Simulation summary

AuGaSn (P4/nmm) was studied in DFT (r2SCAN), where its unit-cell volume (Z = 2) equals 132.1 Å³. monoclinic NaSbS2 (C2/c) was studied in r²SCAN+rVV10, where its unit cell volume (Z = 4) equals 377.9 Å³.